Calculated properties

Within r2SCAN+U, tetragonal Cu2SiO4 [I41/amd, #141] is found to have a mass per unit volume of 5.41 g cm⁻³ and an energy relative to competing phases of 107 meV atom⁻¹.
amorphous Fe69Hf16Co15 was studied in r²SCAN (remark: a learned potential made the glass), where its mass density ρ_m equals 9.497 g cm⁻³, its mean coordination number equals 12.59, its mean nearest-neighbour bond distance equals 2.666 Å and its ΔE_f equals 0.017 eV/atom.
δ-lanthanum metaborate was studied in r²SCAN, where its mass per unit volume equals 4.88 g cm⁻³, its energy relative to competing phases equals 2 meV atom⁻¹ and its E_coh equals 6.94 eV/atom. In experiments on LaB3O6 (C2/c), the density is 4.219 g/cm³ (single crystal, calculated from X-ray cell).
rhombohedral Hf3Al4C6 [R-3m, #166] was studied in r²SCAN, where its mass per unit volume equals 7.69 g cm⁻³, its energy relative to competing phases equals 20 meV atom⁻¹, its E_coh equals 6.73 eV/atom and its total density of states (TDOS) at E_F equals 0.14 per eV per atom.
hcp Zn [P63/mmc] was studied in r²SCAN, where its mass per unit volume equals 7.57 g cm⁻³, its E_coh equals 1.47 eV/atom and its total density of states (TDOS) at E_F equals 0.183 per eV per atom. Experiment gives it a density of 7.14 g/cm³ (hcp, 293 K) and a cohesive energy of 31.25 kcal/mol (heat of atomisation at 298 K).
Within r²SCAN, Cu6SnSi2S9 [Cc] is found to have a mass per unit volume of 4.27 g cm⁻³, an energy relative to competing phases of 33 meV atom⁻¹ and an E_coh of 3.96 eV/atom.
orthorhombic La3Hf2O4N3 [Imm2, #44] was studied in r²SCAN, where its mass per unit volume equals 8.04 g cm⁻³.
Within r2SCAN+rVV10, an amorphous solid of 70.5% SiO2, 10.4% CaO, 13.2% Na2O, 5.9% MgO by moles (remark: a learned potential made the glass) is found to have a dens. of 2.46 g cm⁻³.
Within r²SCAN, Mg7Tl5 [Cmmm] is found to have a mass per unit volume of 6.99 g cm⁻³, an energy relative to competing phases of 22 meV atom⁻¹, an E_coh of 1.90 eV/atom and a total density of states (TDOS) at E_F of 0.36 per eV per atom.
monoclinic strontium nickelate [C2/c, #15] was studied in rev-vdW-DF2, where its mass per unit volume equals 5.55 g cm⁻³ and its energy relative to competing phases equals 43 meV atom⁻¹.
C54 titanium digermanide [Fddd, #70] was studied in r²SCAN, where its mass per unit volume equals 6.75 g cm⁻³, its energy relative to competing phases equals 48 meV atom⁻¹, its E_coh equals 4.53 eV/atom and its total density of states (TDOS) at E_F equals 0.33 per eV per atom. As measured, it has a density of 6.69 g/cm³ (TiSi2 type, X-ray).
triclinic AuSe3 [P-1, #2] was studied in optB86b-vdW, where its mass per unit volume equals 7.89 g cm⁻³, its energy relative to competing phases equals 25 meV atom⁻¹ and its total density of states (TDOS) at E_F equals 0.22 per eV per atom.
orthorhombic TbMoSi [Pmmn, #59] was studied in r²SCAN, where its mass per unit volume equals 8.03 g cm⁻³ and its total density of states (TDOS) at E_F equals 0.502 per eV per atom.
Within r²SCAN, hexagonal WTc3 [P63/mmc, #194] is found to have a mass per unit volume of 13.51 g cm⁻³, an energy relative to competing phases of 141 meV atom⁻¹, an E_coh of 6.55 eV/atom and a total density of states (TDOS) at E_F of 1.16 per eV per atom.
Within r²SCAN, cubic aluminum nitride [F-43m, #216] is found to have a mass per unit volume of 3.26 g cm⁻³, an energy relative to competing phases of 24 meV atom⁻¹ and an E_coh of 5.80 eV/atom. Experiment gives AlN (P63mc) a cohesive energy of 5.76 eV per atom (heats of formation). Experiment gives AlN (phase not stated) a density of 3.26 g/cm³ (298 K, hexagonal).
Within r2SCAN+rVV10, trigonal Cd3TeSe2 [P3m1, #156] is found to have a mass per unit volume of 5.67 g cm⁻³, an energy relative to competing phases of 17 meV atom⁻¹ and an E_coh of 2.62 eV/atom.
orthorhombic Be2Zn2STe3 [Pmm2, #25] was studied in r²SCAN, where its mass per unit volume equals 5.039 g cm⁻³, its avg. NN distance r_NN equals 2.432 Å, its unit-cell parameter a equals 4.021 Å, its cell length b equals 4.044 Å, its c lattice constant equals 11.42 Å and its avg. NN distance at the Zn site (4 neighbors) equals 2.546 Å.
tetragonal Cr2Ni [P42/mnm, #136] was studied in r²SCAN, where its mass per unit volume equals 7.31 g cm⁻³, its energy relative to competing phases equals 111 meV atom⁻¹, its E_coh equals 3.76 eV/atom and its total density of states (TDOS) at E_F equals 0.80 per eV per atom.
Within optB88-vdW, trigonal germanium diselenide [P-3m1, #164] is found to have a mass per unit volume of 5.43 g cm⁻³, an energy relative to competing phases of 107 meV atom⁻¹ and a total density of states (TDOS) at E_F of 0.35 per eV per atom. Experimentally, GeSe2 (amorphous) has a density of 4.16 g/cm³ (293 K).
amorphous Sb25Se75 was studied in r2SCAN+rVV10, where its dens. equals 4.93 g cm⁻³.
Be8PbSi8Sb15 [C2] was studied in GGA-PBEsol, where its mass per unit volume equals 4.99 g cm⁻³, its energy relative to competing phases equals 126 meV atom⁻¹ and its total density of states (TDOS) at E_F equals 0.13 per eV per atom.
orthorhombic Al5BiAs2Se3 [Pmm2, #25] was studied in HSE, where its mass per unit volume equals 4.278 g cm⁻³, its avg. NN distance r_NN equals 2.429 Å, its unit-cell parameter a equals 4.039 Å, its cell length b equals 12.02 Å, its c lattice constant equals 5.843 Å and its average bond length from As to its 4 closest atoms equals 2.474 Å.
Within r²SCAN, HfFeGe [P-62m] is found to have a mass per unit volume of 10.91 g cm⁻³, an energy relative to competing phases of 21 meV atom⁻¹ and an E_coh of 5.51 eV/atom.
amorphous W58B37Co5 was studied in r²SCAN (remark: a learned potential made the glass), where its dens. equals 15.6 g cm⁻³.
Within r²SCAN, Fr2CsScF6 [I4/m] is found to have a mass per unit volume of 5.428 g cm⁻³, an avg. NN distance r_NN of 2.333 Å, a unit-cell parameter a of 6.782 Å, a c lattice constant of 9.815 Å, an average bond length from Fr to its 6 closest atoms of 3.232 Å and an average bond length from Cs to its 6 closest atoms of 2.875 Å.
Within r²SCAN, C14 LaOs2 is found to have a mass per unit volume of 15 g cm⁻³.
Within r²SCAN, trigonal NiAl3Ge3 [P-3m1, #164] is found to have a mass per unit volume of 4.45 g cm⁻³, an energy relative to competing phases of 101 meV atom⁻¹, an E_coh of 4.00 eV/atom and a total density of states (TDOS) at E_F of 0.26 per eV per atom.
Within r²SCAN, C14 Nb2Co3Si is found to have a mass per unit volume of 8.58 g cm⁻³, an energy relative to competing phases of 32 meV atom⁻¹, an E_coh of 5.64 eV/atom and a total density of states (TDOS) at E_F of 0.97 per eV per atom.
Cu2Cd2O5 [R-3m] was studied in r²SCAN, where its mass per unit volume equals 6.71 g cm⁻³, its energy relative to competing phases equals 135 meV atom⁻¹, its E_coh equals 3.50 eV/atom and its total density of states (TDOS) at E_F equals 0.54 per eV per atom.
Within r²SCAN, arsenopyrite-type FeAsTe is found to have a mass per unit volume of 7.99 g cm⁻³, an energy relative to competing phases of -6 meV atom⁻¹ and an E_coh of 3.38 eV/atom. In experiments on it, the density is 7.98 g/cm³ (arsenopyrite type, 298 K, X-ray density).
Within r²SCAN, orthorhombic Sr2TeO5 [Pnnm, #58] is found to have a mass per unit volume of 4.57 g cm⁻³ and an E_coh of 4.66 eV/atom.
Within r2SCAN+rVV10, C6H5O4N3 [P21/c] is found to have a mass per unit volume of 1.77 g cm⁻³, an energy relative to competing phases of 513 meV atom⁻¹ and an E_coh of 4.80 eV/atom.